Computed values

crystal & symmetry & functional & conventional cell volume (Z = 1) [Å³] & volume per atom [Å³] \\
\hline
In$_{3}$BN$_{4}$ & P3m1, No. 156 & LAK & 110.5 & 13.82 \\